Ir₃B₂ in Imma, No. 74; PBEsol; volume of the conventional unit cell: 232.4 Å³; number of atoms in the cell: 20
Sr₂AgCl₆ in P2₁/c, No. 14; r2SCAN+rVV10; volume of the conventional unit cell: 454.7 Å³; number of formula units Z: 2
NbSi₅C₆ in P3m1, No. 156; WC; volume of the conventional unit cell: 133.4 Å³; number of atoms in the cell: 12
Ti4MoWNi2Si8 in Cm; PET-OMat-S (machine-learned potential); volume of the conventional unit cell: 458.0 Å³; number of formula units Z: 2
Y₄PdO₇ in P1̄, No. 2; r2SCAN; volume of the conventional unit cell (24 atoms): 320.2 Å³; volume per atom: 13.34 Å³
TiReS4 in P-3m1; rev-vdW-DF2; volume of the conventional unit cell (12 atoms): 221.3 Å³
BaCu3O4 in Cmmm; PBEsol; volume of the conventional unit cell (Z = 2): 235.3 Å³; volume per atom: 14.71 Å³
GaAlO₃ in R3c, No. 161; RPBE+D3; volume of the conventional unit cell (hexagonal axes): 284.7 Å³; number of atoms in the cell: 30; volume per atom: 9.491 Å³
CsCu3Se2 in C2; HSE06; volume of the conventional unit cell: 821.0 Å³; number of atoms in the cell: 24
C11b Cr₂Al; PBEsol; volume of the conventional unit cell (Z = 2): 73.17 Å³
PdCuGa₅ in C2/c, No. 15; r2SCAN; volume of the conventional unit cell (Z = 4): 462.0 Å³; volume per atom: 16.50 Å³
P₂Se in P2₁/m, No. 11; r2SCAN+D3(BJ); volume of the conventional unit cell (6 atoms): 126.2 Å³
antifluorite Mg₂Si; LDA; volume of the conventional unit cell (12 atoms): 249.8 Å³
Ti₂VRu₆Ge₃ in I4/mmm, No. 139; PBEsol; volume of the conventional unit cell: 322.8 Å³; number of atoms in the cell: 24
Lu2RhNi3 in R-3m; r2SCAN+rVV10; volume of the conventional unit cell (hexagonal axes): 266.8 Å³; number of formula units Z: 3; volume per atom: 14.82 Å³
In₄BSb₅ in Imm2, No. 44; r2SCAN; volume of the conventional unit cell (Z = 2): 624.7 Å³; volume per atom: 31.24 Å³
Cu₃MgFe₂O₈ in R3̄m, No. 166; r2SCAN+U; volume of the conventional unit cell (hexagonal axes, 42 atoms): 428.0 Å³
Mn3Ta2O8 in I41/a; PBEsol; volume of the conventional unit cell: 1216 Å³; number of formula units Z: 8
SnO₂ in C2/m, No. 12; PBEsol; volume of the conventional unit cell (Z = 6): 232.3 Å³; volume per atom: 12.90 Å³
GdPdBi in F4̄3m, No. 216; r2SCAN; volume of the conventional unit cell: 304.7 Å³; number of formula units Z: 4
Ba₂LaOsO₆ in R3̄, No. 148; PBE0; volume of the conventional unit cell (hexagonal axes): 470.4 Å³; number of atoms in the cell: 30
MgCd3O4 in P3m1; MACE-MPA-0 (machine-learned potential); volume of the conventional unit cell: 126.7 Å³; number of formula units Z: 1
BaSr₂ZnTe₄ in P2/m, No. 10; PBEsol; volume of the conventional unit cell: 279.8 Å³; number of atoms in the cell: 8; volume per atom: 34.97 Å³
Bi₄SSe₃Te₂ in R3m, No. 160; MACE-MPA-0+D3(BJ) (machine-learned potential); volume of the conventional unit cell (hexagonal axes, 30 atoms): 889.9 Å³
ZnBeO₂ in Pmc2₁, No. 26; PBE; volume of the conventional unit cell: 74.96 Å³; number of atoms in the cell: 8; volume per atom: 9.370 Å³
MgCdGe2As4 in I-4; HSE06; volume of the conventional unit cell: 400.0 Å³; number of formula units Z: 2; volume per atom: 25.00 Å³
Ir4GeSi3 in R3; LDA; volume of the conventional unit cell (hexagonal axes): 318.5 Å³; number of atoms in the cell: 24
Ni4Ga3Ge4 in R-3; r2SCAN; volume of the conventional unit cell (hexagonal axes, Z = 6): 954.4 Å³
CrTiCN in Pmmm, No. 47; PBE; volume of the conventional unit cell (4 atoms): 37.75 Å³
Sn3Ge in P-4m2; r2SCAN; volume of the conventional unit cell (4 atoms): 128.2 Å³; volume per atom: 32.05 Å³
InAlN₂ in R3̄m, No. 166; PBEsol; volume of the conventional unit cell (hexagonal axes): 124.8 Å³; number of atoms in the cell: 12
Sn₃Si₂Ge in Cm, No. 8; PBEsol; volume of the conventional unit cell: 327.4 Å³; number of formula units Z: 2